{"formula": "In2Al2GaP4As", "sg": "Imm2", "xc": "DFT-HSE06", "conventional cell volume [Å³]": 456.4, "number of formula units Z": 2}
{"formula": "delta1-MoN", "xc": "DFT-r2SCAN", "unit cell volume (Z = 1) [Å³]": 20.14, "volume per atom [Å³]": 10.07}